Simulation summary

tetragonal In3AgZr4 [I4/mmm, No. 139] by r2SCAN → interband part of Im ε(ω) at a photon energy of 0.5 eV 50, interband part of Im ε(ω) at a photon energy of 0.75 eV 38, interband part of Im ε(ω) at a photon energy of 1 eV 31, interband part of Im ε(ω) at a photon energy of 1.25 eV 23, interband part of Im ε(ω) at a photon energy of 1.5 eV 18, interband part of Im ε(ω) at a photon energy of 2 eV 13
orthorhombic GaCu3La2 [Fmmm, No. 69] by r2SCAN → interband part of Im ε(ω) at a photon energy of 0.5 eV 106, interband part of Im ε(ω) at a photon energy of 0.75 eV 65, interband part of Im ε(ω) at a photon energy of 1 eV 39, interband part of Im ε(ω) at a photon energy of 1.25 eV 28, interband part of Im ε(ω) at a photon energy of 1.5 eV 22, interband part of Im ε(ω) at a photon energy of 2 eV 8.4
tetragonal InAu5Cu4 [P4/mmm, No. 123] by r2SCAN → interband part of Im ε(ω) at a photon energy of 0.5 eV 84, interband part of Im ε(ω) at a photon energy of 0.75 eV 48, interband part of Im ε(ω) at a photon energy of 1 eV 26, interband part of Im ε(ω) at a photon energy of 1.25 eV 12, interband part of Im ε(ω) at a photon energy of 1.5 eV 5.9, interband part of Im ε(ω) at a photon energy of 2 eV 6.6
monoclinic Nb2S [C2/m, No. 12] by r2SCAN → interband part of Im ε(ω) at a photon energy of 0.5 eV 80, interband part of Im ε(ω) at a photon energy of 0.75 eV 54, interband part of Im ε(ω) at a photon energy of 1 eV 43, interband part of Im ε(ω) at a photon energy of 1.25 eV 33, interband part of Im ε(ω) at a photon energy of 1.5 eV 29, interband part of Im ε(ω) at a photon energy of 2 eV 22
orthorhombic AgHfSc [Cmcm, No. 63] by r2SCAN → interband part of Im ε(ω) at a photon energy of 3 eV 13, interband part of Im ε(ω) at a photon energy of 5 eV 5.7
tetragonal AlRh4Ca2Si3 [P-4m2, No. 115] by r2SCAN → interband part of Im ε(ω) at a photon energy of 0.5 eV 88, interband part of Im ε(ω) at a photon energy of 0.75 eV 55, interband part of Im ε(ω) at a photon energy of 1 eV 38, interband part of Im ε(ω) at a photon energy of 1.25 eV 33, interband part of Im ε(ω) at a photon energy of 1.5 eV 20, interband part of Im ε(ω) at a photon energy of 2 eV 13
tetragonal ZnAu8 [I4/mmm, No. 139] by r2SCAN → interband part of Im ε(ω) at a photon energy of 0.5 eV 65, interband part of Im ε(ω) at a photon energy of 0.75 eV 21, interband part of Im ε(ω) at a photon energy of 1 eV 11, interband part of Im ε(ω) at a photon energy of 1.25 eV 7.0, interband part of Im ε(ω) at a photon energy of 1.5 eV 4.9, interband part of Im ε(ω) at a photon energy of 2 eV 2.6
monoclinic Sn4Au2Pt [C2/m, No. 12] by r2SCAN → interband part of Im ε(ω) at a photon energy of 0.5 eV 61, interband part of Im ε(ω) at a photon energy of 0.75 eV 41, interband part of Im ε(ω) at a photon energy of 1 eV 38, interband part of Im ε(ω) at a photon energy of 1.25 eV 35, interband part of Im ε(ω) at a photon energy of 1.5 eV 28, interband part of Im ε(ω) at a photon energy of 2 eV 24